Simulation summary

PdH/6H-SiC(000-1) metal-semiconductor junction / r²SCAN with HSE06 band edges (remark: this method failed its lab check) / electron Schottky barrier 1.29 eV / hole Schottky barrier 1.62 eV
Ag on ZnO(0001) / r²SCAN with HSE06 band edges (remark: this method failed its lab check) / electron Schottky barrier 0.00 eV / hole Schottky barrier 2.50 eV; vs measured: Ag on ZnO: Schottky barrier for electrons 0.69 eV (diode under 10 uW/cm2 illumination, ideality factor 1.71)
L10 MnPt(110)/orthorhombic Ba2ZnSb2(011) contact / r²SCAN+rVV10 with HSE06 band edges (remark: this method failed a lab check: a barrier's change between two metals on one substrate) / electron Schottky barrier 0.0978 eV / hole Schottky barrier 0.517 eV
Rh(001) on CaWO4(112) (scheelite structure) / r²SCAN+rVV10 with HSE06 band edges / electron Schottky barrier 1.68 eV